Simulation summary

With r2SCAN+rVV10, we obtain for melt-quenched amorphous Si28.2Y8.3B5O23.4N35.2 (remark: a learned potential made the glass) a harmonic heat capacity (500 K) of 0.805 J/(g K) and a harmonic heat capacity (600 K) of 0.858 J/(g K).